DFT results

crystal & space group & system & method & result \\
\hline
LaIrPtAl$_{2}$ intermetallic & P4/nmm, tetragonal & - & r²SCAN & D(E$_{F}$) 0.55 per eV per atom \\
CaSc2In2 & P4/mbm & - & r²SCAN & product of resistivity and electron mean free path along the least favourable axis 34.8 ×10⁻¹⁶ Ω m² \\
Ti2AlSb3 & P-4m2 & 121Sb Mössbauer spectrum & r²SCAN & average isomer shift relative to InSb 0.52 mm/s \\
GeSb2Se2Te2 & R-3m & - & HSE & lowest q = 0 optical phonon frequency ν$_{opt}$ (minus sign if imaginary) -29.80 cm-1 \\
CsCl-type YIn & - & - & r²SCAN & formation enthalpy -0.60 eV/atom \\
zirconium palladium silicide ZrPdSi$_{3}$ & P2/m, monoclinic & - & GGA-PBEsol & lowest q = 0 optical phonon frequency ν$_{opt}$ (minus sign if imaginary) 83.79 cm-1 \\
Sr2HfS4 & Pbam & holes & HSE06 with spin–orbit coupling & Seebeck coefficient at 600 K and a carrier concentration of 1e+18 cm⁻³ 576 μV/K; Seebeck coefficient at 600 K and a carrier concentration of 1e+19 cm⁻³ 380 μV/K; Seebeck coefficient at 600 K and a carrier concentration of 1e+20 cm⁻³ 201 μV/K; Seebeck coefficient at 600 K and a carrier concentration of 1e+21 cm⁻³ 79 μV/K \\
BaSrHfZrO6 & P21 & at 300 K & r²SCAN & third-order force as a percentage of the second-order force for classical thermal displacements 14; % of heat-carrying phonon scattering from 4ph processes 20; off-diagonal contribution to lattice thermal conductivity in percent 33 \\
C$_{14}$H$_{16}$CuN$_{6}$S$_{2}$ & Cmc2$_{1}$, orthorhombic & - & r²SCAN+rVV10 & energy above the hull (EAH) 197 meV/atom; cohesion energy 4.76 eV/atom; mass per unit volume 1.60 g/cm^3 \\
BaAuZn$_{2}$Ga intermetallic & Imm2, orthorhombic & - & r²SCAN & formation enthalpy -0.42 eV/atom \\
Sr2PdRhO6 & C2/m & - & r²SCAN & magnetic moment 0.30 μB/atom \\
KAlPo$_{2}$ & I4/mcm, tetragonal & - & r²SCAN+rVV10 & theoretical VBM–CBM gap 1.63 eV \\